Task: estimate the DFT (r2SCAN) result for Sr2MgGa3Al4 (P-4m2).
Answer: spectral reflectance R(λ) at 450 nm 62 %, spectral reflectance R(λ) at 550 nm 59 %, spectral reflectance R(λ) at 633 nm 58 % and spectral reflectance R(λ) at 650 nm 58 %

Task: estimate the DFT (r2SCAN) result for NiGe (P4/nmm, #129).
Answer: spectral reflectance R(λ) at 450 nm 51 %, spectral reflectance R(λ) at 550 nm 55 %, spectral reflectance R(λ) at 633 nm 60 % and spectral reflectance R(λ) at 650 nm 60 %

Q: What does DFT (r2SCAN) give for PdCuZnIn (F-43m)?
A: The spectral reflectance R(λ) at 450 nm is 45 %, the spectral reflectance R(λ) at 550 nm is 33 %, the spectral reflectance R(λ) at 633 nm is 87 % and the spectral reflectance R(λ) at 650 nm is 91 %.

Q: What does DFT (r2SCAN) give for HfTaFe (I4mm, #107)?
A: The spectral reflectance R(λ) at 450 nm is 53 %, the spectral reflectance R(λ) at 550 nm is 55 %, the spectral reflectance R(λ) at 633 nm is 60 % and the spectral reflectance R(λ) at 650 nm is 60 %.

Q: What does DFT (r2SCAN) give for YSc2AgN (P4/mmm, #123)?
A: The spectral reflectance R(λ) at 450 nm is 42 %, the spectral reflectance R(λ) at 550 nm is 43 %, the spectral reflectance R(λ) at 633 nm is 41 % and the spectral reflectance R(λ) at 650 nm is 41 %.

Q: What does DFT (r2SCAN) give for La2Rh4PtGe3 (P-4m2, #115)?
A: The spectral reflectance R(λ) at 450 nm is 46 %, the spectral reflectance R(λ) at 550 nm is 52 %, the spectral reflectance R(λ) at 633 nm is 56 % and the spectral reflectance R(λ) at 650 nm is 57 %.

Q: What does DFT (r2SCAN) give for TiNb3Ga2 (Cmmm, #65)?
A: The spectral reflectance R(λ) at 450 nm is 52 %, the spectral reflectance R(λ) at 550 nm is 55 %, the spectral reflectance R(λ) at 633 nm is 56 % and the spectral reflectance R(λ) at 650 nm is 56 %.

Q: What does r2SCAN+rVV10 give for Sr2Ca4Bi3F2 (I4/mmm)?
A: The spectral reflectance R(λ) at 450 nm is 36 %, the spectral reflectance R(λ) at 550 nm is 32 %, the spectral reflectance R(λ) at 633 nm is 25 % and the spectral reflectance R(λ) at 650 nm is 24 %.

Task: estimate the DFT (r2SCAN) result for BaZn (Pm-3m, #221).
Answer: spectral reflectance R(λ) at 450 nm 69 %, spectral reflectance R(λ) at 550 nm 60 %, spectral reflectance R(λ) at 633 nm 52 % and spectral reflectance R(λ) at 650 nm 50 %

Q: What does r2SCAN+rVV10 give for Y3AsTe2 (C2/m, #12)?
A: The spectral reflectance R(λ) at 450 nm is 23 %, the spectral reflectance R(λ) at 550 nm is 21 %, the spectral reflectance R(λ) at 633 nm is 16 % and the spectral reflectance R(λ) at 650 nm is 17 %.

Q: What does DFT (r2SCAN) give for Sc2NiAuC (P4/mmm, #123)?
A: The spectral reflectance R(λ) at 450 nm is 42 %, the spectral reflectance R(λ) at 550 nm is 49 %, the spectral reflectance R(λ) at 633 nm is 45 % and the spectral reflectance R(λ) at 650 nm is 45 %.

Task: estimate the r2SCAN+rVV10 result for YB (R-3m, #166).
Answer: spectral reflectance R(λ) at 450 nm 29 %, spectral reflectance R(λ) at 550 nm 40 %, spectral reflectance R(λ) at 633 nm 48 % and spectral reflectance R(λ) at 650 nm 49 %

Task: estimate the DFT (r2SCAN) result for Ir6Zn5Si (Immm, #71).
Answer: spectral reflectance R(λ) at 450 nm 46 %, spectral reflectance R(λ) at 550 nm 43 %, spectral reflectance R(λ) at 633 nm 40 % and spectral reflectance R(λ) at 650 nm 40 %

Q: What does DFT (r2SCAN) give for Mo2C (Pbcn, #60)?
A: The spectral reflectance R(λ) at 450 nm is 57 %, the spectral reflectance R(λ) at 550 nm is 59 %, the spectral reflectance R(λ) at 633 nm is 55 % and the spectral reflectance R(λ) at 650 nm is 55 %.

Task: estimate the DFT (r2SCAN) result for Zr6CoAu2 (P-62m, #189).
Answer: spectral reflectance R(λ) at 450 nm 53 %, spectral reflectance R(λ) at 550 nm 56 %, spectral reflectance R(λ) at 633 nm 60 % and spectral reflectance R(λ) at 650 nm 60 %

Q: What does DFT (r2SCAN) give for Sc4AuGaO (Cmcm, #63)?
A: The spectral reflectance R(λ) at 450 nm is 45 %, the spectral reflectance R(λ) at 550 nm is 51 %, the spectral reflectance R(λ) at 633 nm is 55 % and the spectral reflectance R(λ) at 650 nm is 55 %.